Calculated properties

Formula, Space group, Functional, Least direct gap by QSGW [eV]
In2AlN3, Cmc2_1, QSGW, 2.93